Calculated properties

According to WC, HgFe in P4/mmm (remark: not the ground state) has a cell volume V (Z = 1) of 32.11 Å³ and a volume per atom of 16.05 Å³.

According to r²SCAN, LuBi2O4Br in P4/mmm has a unit cell volume of 136.8 Å³ and a number of atoms in the cell of 8.

According to r²SCAN, Hf2Bi in I4/mmm has a cell volume V of 136.9 Å³ and a number of formula units Z of 2.

At the r²SCAN level, Ta2MoSi2 in P4/mbm shows a unit-cell volume of 151.8 Å³ and a number of formula units Z of 2.

According to r²SCAN+SOC, BaPt2Au3 in P6/mmm has a cell volume V of 125.2 Å³ and a number of atoms in the cell of 6.

According to PBE+D3(BJ), CuBiCl4 in C2/m has a cell volume of 304.2 Å³ and a number of formula units Z of 2.

According to r²SCAN+rVV10, CaTaVO6 in Cm has a volume of the unit cell (Z = 2) of 230.0 Å³ and a volume per atom of 12.78 Å³.

At the r²SCAN level, MoPt7 in I4/mmm shows a unit cell volume (Z = 2) of 245.0 Å³.

At the r²SCAN+D3(BJ) level, KLiSe in P-6m2 shows a unit cell volume of 75.69 Å³ and a number of atoms in the cell of 3.

According to r²SCAN+rVV10, potassium zinc pyrophosphate in P4_2/mnm has a cell volume of 685.9 Å³ and a number of atoms in the cell of 48.

At the PW91 level, Sr2ZnN2 in I4/mmm shows a unit cell volume of 192.5 Å³ and a number of atoms in the cell of 10.

According to AM05, Sc2In2YN5 in R-3m has a cell volume (hexagonal axes, Z = 3) of 370.4 Å³ and a volume per atom of 12.35 Å³.

According to HSE06+D3, tetragonal tin(II) fluoride has a unit cell volume (Z = 4) of 216.6 Å³.

According to PBEsol, Au4Cu in I4/m has a volume of the conventional unit cell of 160.1 Å³, a number of formula units Z of 2 and a volume per atom of 16.01 Å³.

At the MACE-MPA-0+D3(BJ) (machine-learned potential) level, Al4Se3SCl4 in P1 shows a unit cell volume (Z = 1) of 313.1 Å³ and a volume per atom of 26.09 Å³.

According to r²SCAN, MgAg2SnTe4 in I-4 has a cell volume (16 atoms) of 538.2 Å³.

At the Hartree-Fock level, TaNbAsP in Pc shows a unit cell volume of 137.5 Å³ and a number of formula units Z of 2.

At the r²SCANh level, TmCuS2 in Pnma shows a conventional cell volume (Z = 4) of 319.7 Å³.

At the PBE level, Na2FeS2 in Ibam shows a unit cell volume of 415.0 Å³ and a number of atoms in the cell of 20.

According to r²SCAN+U, PtTi15O32 in I-4m2 has a volume of the unit cell (Z = 2) of 1106 Å³.

According to r²SCAN, Ti2GaC in R3m has a conventional cell volume (hexagonal axes, 12 atoms) of 163.7 Å³ and a volume per atom of 13.64 Å³.

At the r²SCAN+rVV10 level, Hg7O6Cl2 in P-1 shows a conventional cell volume of 276.0 Å³ and a number of formula units Z of 1.

According to r²SCAN, La2Ir4AlSi3 in P-4m2 has a unit cell volume (10 atoms) of 178.1 Å³ and a volume per atom of 17.81 Å³.

According to MACE-MPA-0 (machine-learned potential), MnFeNi2 in Pmmm has a unit cell volume of 46.28 Å³ and a number of atoms in the cell of 4.

At the AM05 level, B6P2AsSb3 in P3m1 shows a unit cell volume of 180.6 Å³ and a number of atoms in the cell of 12.

According to r²SCAN, BaMn2FeH8 in P-3 has a unit-cell volume (12 atoms) of 120.7 Å³.

At the PET-OMat-S (machine-learned potential) level, Pb2Hg3S5 in I-4m2 shows a volume of the conventional unit cell of 608.9 Å³ and a number of atoms in the cell of 20.

According to PBE, Lu3In5 in Cmcm has a cell volume (32 atoms) of 801.0 Å³.

At the BLYP level, Mn3Al2Si3O12 in Ia-3d shows a unit cell volume (Z = 8) of 1653 Å³ and a volume per atom of 10.33 Å³.

According to SevenNet-l3i5 (machine-learned potential), Hf3NbFe4 in P4/mmm has a conventional cell volume of 121.1 Å³ and a number of atoms in the cell of 8.

At the r²SCAN+rVV10 level, RbAgScCl5 in C2/c shows a unit cell volume (Z = 4) of 878.1 Å³ and a volume per atom of 27.44 Å³.

At the HISS level, Ca2Ga3 in Immm shows a cell volume of 233.4 Å³ and a number of formula units Z of 2.